{"formula": "orthorhombic PtZnCuO₄", "sg": "Imma, #74", "xc": "r²SCAN and HSE06", "highest polar longitudinal frequency [cm-1]": 668}
{"formula": "trigonal BaSb₂O₆ (barium antimonate)", "sg": "P3̄1m, #162", "case": "terbium incorporated on the barium sublattice, in the growth that favours it most", "xc": "r²SCAN with HSE06 band edges", "remark": "further charges may be stable", "formation energy with Fermi level at valence band top (charge +1) [eV]": -1.90, "formation energy with Fermi level at valence band top (charge -1) [eV]": 7.41}